Task: estimate the DFT-r2SCAN result for Ti3SnN in Pm-3m.
Answer: volume of the unit cell 74.40 Å³, number of atoms in the cell 5 and volume per atom 14.88 Å³

Q: What does r²SCAN+U give for rhombohedral BeFeSiO₄ in R3̄, no. 148?
A: The volume of the unit cell (hexagonal axes) is 1331 Å³ and the number of atoms in the cell is 126.